Formula, Symmetry, Theory, Conventional cell volume [Å³], Number of atoms in the cell, Volume per atom [Å³]
Ga₃AlNAs₃, "P3m1, #156", DFT (PBEsol), 158.6, 8, 19.82